First-principles data

MACE-MPA-0 (machine-learned potential) predicts that SnGe5 [Cm, no. 8] has a cell volume of 302.7 Å³ and a number of atoms in the cell of 12.

r²SCAN+rVV10 predicts that TaON [I41md] has a unit cell volume of 156.0 Å³, a number of formula units Z of 4 and a volume per atom of 13.00 Å³.